TaWMo₂C₄ (P2/m, no. 10); PBEsol; unit cell volume (Z = 1): 83.02 Å³
Ge₄Si₅C₃ (Pm, no. 6); GAM; unit cell volume: 197.2 Å³; number of formula units Z: 1
ZrTe2S (P21/m); r2SCAN+D3(BJ)-ATM; unit cell volume (Z = 2): 215.3 Å³
NaB15 (Imma); LDA; unit cell volume: 486.4 Å³; number of formula units Z: 4
Zr₃SSe₃Te₂ (P3m1, no. 156); rVV10; unit cell volume (9 atoms): 245.9 Å³
Mg₄MnCdTl (P1̄, no. 2); PBE; unit cell volume (14 atoms): 301.6 Å³
MgY2Ag (Fm-3m); OFR2; unit cell volume: 398.2 Å³; number of formula units Z: 4
Ir₄ZnGa₃ (R3̄m, no. 166); PET-OMat-S (machine-learned potential); unit cell volume (hexagonal axes, 24 atoms): 339.6 Å³
Hf3IrPdIn3 (P-6); SevenNet-l3i5 (machine-learned potential); unit cell volume (8 atoms): 163.7 Å³
Ba₃BeS₄ (I4̄3m, no. 217); PBE; unit cell volume: 419.4 Å³; number of atoms in the cell: 16
SiSe2F5 (C2/m); HSE06+D3(BJ); unit cell volume (16 atoms): 250.9 Å³
InTlSe2 (I4/mcm); PET-OMAD-S (machine-learned potential); unit cell volume: 416.2 Å³; number of formula units Z: 4